TaPtTe5 in bilayer form / r²SCAN+rVV10 (remark: this method failed a lab check: work of separation) / energy per unit area required to separate the layers 0.317 J/m^2
P4/nmm BaHfN2(001) on Fm-3m CaSe(100) / r²SCAN+rVV10 / work per unit area to separate the interface into two free surfaces 1.05 J/m^2 / shortest interfacial contact distance 2.76 Å / interfacial dipole energy -2.54 eV